Compound & Symmetry & Method & V/N [Å^3/atom] \\
\hline
HfSn2S4Se2 & P-3m1 & rev-vdW-DF2 & 24.0 \\